[PBEsol+DMFT] Rh₈Co (001) surface (I4/mmm), 3.7 Å thick layer (remark: not the ground state): coefficient of the T-linear term in the electronic heat capacity = 146.43 mJ/(mol K²)
[PBEsol+DMFT] Zr2VC3 (P-3m1): coefficient of the T-linear term in the electronic heat capacity = 7.746 mJ/(mol K²)
[PBEsol+DMFT] TiTa₇ (P4/mmm): coefficient of the T-linear term in the electronic heat capacity = 30.912 mJ/(mol K²)
[PBEsol+DMFT] Rh₂In₃ (P3̄m1): coefficient of the T-linear term in the electronic heat capacity = 8.260 mJ/(mol K²)
[PBEsol+DMFT] RuCo4Al5 (P4/mmm): coefficient of the T-linear term in the electronic heat capacity = 9.73 mJ/(mol K²)
[PBEsol+DMFT] Co₂Pt₃Ni₂ (R3m): coefficient of the T-linear term in the electronic heat capacity = 122.85 mJ/(mol K²)
[PBEsol+DMFT] NbO (Pm-3m), -1.5% uniaxial strain along [111]: coefficient of the T-linear term in the electronic heat capacity = 2.538 mJ/(mol K²) [lab value: unstrained NbO (ordered defect NaCl, Pm-3m): Sommerfeld coefficient = 2.48 mJ/(mol K²)]
[PBEsol+DMFT] Co₃NiPt₄ (P1): coefficient of the T-linear term in the electronic heat capacity = 145.76 mJ/(mol K²)
[PBEsol+DMFT] La₂Ni₂SiP (P6̄m2): coefficient of the T-linear term in the electronic heat capacity = 9.858 mJ/(mol K²)
[PBEsol+DMFT] Fe₂PtAlC (P4/mmm): coefficient of the T-linear term in the electronic heat capacity = 35.565 mJ/(mol K²)
[PBEsol+DMFT] CoPt₂Al₄ (R3̄m): coefficient of the T-linear term in the electronic heat capacity = 2.828 mJ/(mol K²)
[PBEsol+DMFT] HfMoC (Fmmm): coefficient of the T-linear term in the electronic heat capacity = 3.804 mJ/(mol K²)
[PBEsol+DMFT] La5FeAg2 (Pbam), (010) surface, 18.3 Å film: coefficient of the T-linear term in the electronic heat capacity = 20.288 mJ/(mol K²)
[PBEsol+DMFT] Ti₆IrCo (100) surface (I4/mmm), 6.4 Å thick layer: coefficient of the T-linear term in the electronic heat capacity = 34.848 mJ/(mol K²)
[PBEsol+DMFT] V₂WMo₂ (R3̄m): coefficient of the T-linear term in the electronic heat capacity = 8.080 mJ/(mol K²)
[PBEsol+DMFT] Pd₂Ni₃GeSi₃ (Amm2): coefficient of the T-linear term in the electronic heat capacity = 7.983 mJ/(mol K²)